compound & space group & theory & result \\
\hline
monoclinic GaNb$_8$C$_4$ & No. 12 & r2SCAN & bulk resistivity at room temperature 76.6 uOhm cm \\
cubic BePd$_2$Ti (331) & No. 225 & r2SCAN & specific surface energy 1.76 J m-2 \\